1. Ti₂InC MAX phase: MS2 E_f -0.74 eV/atom